Simulation summary

## Cs5AuBi2 (space group R-3m)
r2SCAN+rVV10 results
ρ: 5.77 g cm⁻³
formation energy with respect to competing phases: -20 meV atom⁻¹
cohesion energy: 2.16 eV atom⁻¹

## K$_4$MnO$_4$I (space group P3m1, No. 156)
r²SCAN results
ΔE$_f$: -1.79 eV atom⁻¹

## LiAlC (space group F$\bar{4}$3m, No. 216)
r2SCAN+rVV10 results
ρ: 2.61 g cm⁻³
cohesion energy: 4.57 eV atom⁻¹

## TlAuTe (space group P6$_3$/mmc, No. 194)
r2SCAN+rVV10 results
average volume per atom: 29.2 Å³/atom